DFT results

formula  symmetry  functional  unit cell volume (62 atoms) [Å³]
Co19Si8B4  C2  r²SCAN  613.2